Computed values

Formula & Symmetry & Case & Theory & Result \\
\hline
Rb3Hg2F9 & P-3m1 & - & r2SCAN meta-GGA & conduction-band effective mass 1.70 m_e \\
YIr2Ge2 & #139 & 193Ir Mössbauer parameters & r2SCAN meta-GGA & Ir Mössbauer shift δ (w.r.t. Ir metal) -0.71 mm/s \\